| Crystal | Space group | System | Method | Largest Ti–ligand distance in the first coordination shell [Å] | (001) out-of-plane strain [%] |
|---|---|---|---|---|---|
| O4 Si1 Ti1 | #47 | (001) biaxial strain, ε = -3% | DFT (PBEsol) | 1.928 | 1.122 |